When a neutral vacant Zr site in K2PtCl6-type Rb₂ZrCl₆ (36-atom cell) is calculated with PBEsol+SOC, the total magnetization of the cell is 3.99 μ_B, the maximum atom-resolved spin moment is 0.460 μ_B and the maximum absolute site-resolved orbital moment m_orb is 0.060 μ_B.